| Formula | Space group | Functional | Volume of the conventional unit cell [Å³] | Number of atoms in the cell |
|---|---|---|---|---|
| tetragonal YAuZnAl2 | I4mm | DFT-r2SCAN | 189.2 | 10 |